| crystal | symmetry | case | functional | remark | highest optical phonon frequency at Γ [cm-1] |
|---|---|---|---|---|---|
| TaIr | P4/mmm | +1% uniaxial strain along [100] | PET-OMAD-S (machine-learned potential) | without LO-TO splitting | 181 |
| Ti2Au | I4/mmm | - | PBEsol | without LO-TO splitting | 308 |
| Mo2N | P-31m | - | HSE06 | without LO-TO splitting | 638 |
| LiSr2ReN4 | P2_1/m | - | r2SCAN | without LO-TO splitting | 972 |
| C4H12AgNS5 | Cc | - | r2SCAN+rVV10 | without LO-TO splitting | 3151 |
| PdCu4Sn | F-43m | - | HSE06 | without LO-TO splitting | 316 |
| thortveitite (Sc2Si2O7) | - | - | PBEsol | without LO-TO splitting | 1136 |
| NbRhGe | F-43m | - | PBEsol | without LO-TO splitting | 247 |
| ordered TiIn0.5Ga0.5 | P4/mmm | - | optB86b-vdW | without LO-TO splitting | 261 |
| Li3N | P6/mmm | -2.4% equibiaxial strain in (0001) | PBEsol | without LO-TO splitting | 678 |
| Bi2O2S | C2/c | - | r2SCAN | has imaginary modes; without LO-TO splitting | 490 |
| ordered BiTe0.5S2.5 | Cmcm | - | r2SCAN+rVV10 | has imaginary modes; without LO-TO splitting | 366 |